When ZnS (zinc sulphide) [P6₃mc] is calculated with HSE06, the volume of the conventional unit cell is 556.9 Å³ and the number of atoms in the cell is 28.

When TiSnS3Te [P3m1] is calculated with r2SCAN+rVV10, the volume of the conventional unit cell (6 atoms) is 139.7 Å³ and the volume per atom is 23.29 Å³.

We ran PET-OMat-S (machine-learned potential) on W5Cu [Cmmm] and found that its volume of the conventional unit cell is 188.2 Å³ and its number of formula units Z is 2.

When MnIr₄Ge₆ [I4̄2m] is calculated with HSE06 (remark: not the ground state), the volume of the conventional unit cell (Z = 2) is 377.2 Å³.

We ran HSE06 on Bi2InO4F [C2/m] and found that its volume of the conventional unit cell is 226.1 Å³ and its number of formula units Z is 2.

When Ca₂InAlSe₅ [Cmc2₁] is calculated with r2SCAN+rVV10, the volume of the conventional unit cell is 875.9 Å³ and the number of formula units Z is 4.

We ran PBE+D3(BJ) on rhombohedral K₂Sn₂O₃ [R3̄m] and found that its volume of the conventional unit cell (hexagonal axes) is 444.8 Å³ and its number of atoms in the cell is 21.

We ran r2SCAN+rVV10 on Ga₂AlTe₃ [C2/m] and found that its volume of the conventional unit cell is 740.6 Å³ and its number of formula units Z is 4.